Calculated properties

Na2TlSbO4 in I-42m by LAK => conventional cell volume 272.4 Å³, number of atoms in the cell 16, volume per atom 17.03 Å³
INaO₃ in R3c by PET-OMAD-S (machine-learned potential) => conventional cell volume (hexagonal axes, 30 atoms) 454.1 Å³
Ba2SbAs in P212121 by r²SCAN+rVV10 => unit-cell volume (16 atoms) 630.7 Å³, volume per atom 39.42 Å³
DyTl in Pm3̄m by r2SCAN => conventional cell volume (Z = 1) 53.50 Å³
Al₂C₂HfTi₃ in P3m1 by HSE06 => cell volume 115.5 Å³, number of formula units Z 1
CuRu2OI6 in P2/c by r²SCAN+rVV10 => volume of the conventional unit cell 2342 Å³, number of atoms in the cell 80
BiS₃Sc in R3c by r²SCAN+rVV10 => unit cell volume (hexagonal axes, 30 atoms) 709.8 Å³
KLiRbSb in F4̄3m by PBEsol => volume of the conventional unit cell 571.8 Å³, number of atoms in the cell 16